Calculated properties

Crystal  Symmetry  Functional  Result
melilite-type Pr2Be2GeO7  -  r2SCAN shifted to the HSE06 gap  zero-frequency electronic refractive index 1.86; electronic dielectric constant 3.44; index of refraction n for 589 nm light 1.88; long-wavelength Δn 0.033; birefringence at 589 nm 0.035; reciprocal dispersive power 53
K2VF5  Immm, No. 71  r2SCAN+U shifted to the HSE06 gap  zero-frequency electronic refractive index 1.43; electronic dielectric constant 2.04; index of refraction n for 589 nm light 1.44; long-wavelength Δn 0.034; birefringence at 589 nm 0.036; reciprocal dispersive power 76
Ba8SrB6N12  Pm-3m, No. 221  r2SCAN shifted to the HSE06 gap  zero-frequency electronic refractive index 2.03; electronic dielectric constant 4.12; index of refraction n for 589 nm light 2.10; reciprocal dispersive power 19; optical absorption edge at 1 μm⁻¹ (direct transitions only) 3.65 eV; calculated absorption onset relative to the band gap 0.44 eV
sodium tantalum oxide  Cmcm, No. 63  r2SCAN shifted to the HSE06 gap  zero-frequency electronic refractive index 2.07; electronic dielectric constant 4.30; index of refraction n for 589 nm light 2.14; long-wavelength Δn 0.003; birefringence at 589 nm 0.003; reciprocal dispersive power 24
NaCeTeS  R3m, No. 160  r2SCAN+rVV10 shifted to the HSE06 gap  zero-frequency electronic refractive index 2.32; electronic dielectric constant 5.37; index of refraction n for 589 nm light 2.46; long-wavelength Δn 0.115; birefringence at 589 nm 0.157; optical absorption edge at 1 μm⁻¹ (direct transitions only) 2.36 eV
Hg2GeTe4  I-4  r2SCAN shifted to the HSE06 gap with spin–orbit coupling  zero-frequency electronic refractive index 3.62; electronic dielectric constant 13.1; index of refraction n for 589 nm light 3.95; long-wavelength Δn 0.096; birefringence at 589 nm 0.079; optical absorption edge at 1 μm⁻¹ (direct transitions only) 0.55 eV
C2H8Mn2N2Se2  Pbca  r2SCAN+rVV10 shifted to the HSE06 gap  zero-frequency electronic refractive index 1.96; electronic dielectric constant 3.83; index of refraction n for 589 nm light 2.02; long-wavelength Δn 0.086; birefringence at 589 nm 0.105; reciprocal dispersive power 20
Zn2GaCr3Se8  R-3m, No. 166  r2SCAN shifted to the HSE06 gap  zero-frequency electronic refractive index 3.06; electronic dielectric constant 9.35; index of refraction n for 589 nm light 3.93; long-wavelength Δn 0.017; birefringence at 589 nm 0.126; optical absorption edge at 1 μm⁻¹ (direct transitions only) 1.42 eV
LiTl2TbCl6  P2_1/c, No. 14  r2SCAN+rVV10 shifted to the HSE06 gap  zero-frequency electronic refractive index 1.92; electronic dielectric constant 3.69; index of refraction n for 589 nm light 1.97; long-wavelength Δn 0.008; birefringence at 589 nm 0.009; reciprocal dispersive power 28
NaBaScBr6  P-31c  r2SCAN+rVV10 shifted to the HSE06 gap  zero-frequency electronic refractive index 1.80; electronic dielectric constant 3.23; index of refraction n for 589 nm light 1.84; long-wavelength Δn 0.000; birefringence at 589 nm 0.001; reciprocal dispersive power 25
C6H4BrClO  P21/c  r2SCAN+rVV10 shifted to the HSE06 gap  zero-frequency electronic refractive index 1.81; electronic dielectric constant 3.29; index of refraction n for 589 nm light 1.86; long-wavelength Δn 0.339; birefringence at 589 nm 0.377; reciprocal dispersive power 23
Bi2GeS4  R-3m, No. 166  r2SCAN+rVV10 shifted to the HSE06 gap  zero-frequency electronic refractive index 3.87; electronic dielectric constant 15.0; index of refraction n for 589 nm light 5.16; long-wavelength Δn 0.219; birefringence at 589 nm 0.818; optical absorption edge at 1 μm⁻¹ (direct transitions only) 1.67 eV
LaS2Br2  C2/m, No. 12  r2SCAN+rVV10 shifted to the HSE06 gap  zero-frequency electronic refractive index 2.00; electronic dielectric constant 4.01; index of refraction n for 589 nm light 2.12; long-wavelength Δn 0.122; birefringence at 589 nm 0.201; optical absorption edge at 1 μm⁻¹ (direct transitions only) 2.44 eV
CsLiSeO4  P31c  r2SCAN shifted to the HSE06 gap  zero-frequency electronic refractive index 1.60; electronic dielectric constant 2.55; index of refraction n for 589 nm light 1.61; long-wavelength Δn 0.004; birefringence at 589 nm 0.004; reciprocal dispersive power 60
RhVO4  Cmcm  r2SCAN shifted to the HSE06 gap  zero-frequency electronic refractive index 2.48; electronic dielectric constant 6.15; index of refraction n for 589 nm light 2.65; long-wavelength Δn 0.173; birefringence at 589 nm 0.192; optical absorption edge at 1 μm⁻¹ (direct transitions only) 2.93 eV
CsMnAs  P4/nmm, No. 129  r2SCAN+rVV10 shifted to the HSE06 gap  zero-frequency electronic refractive index 2.75; electronic dielectric constant 7.58; index of refraction n for 589 nm light 3.28; long-wavelength Δn 0.199; birefringence at 589 nm 0.361; optical absorption edge at 1 μm⁻¹ (direct transitions only) 1.79 eV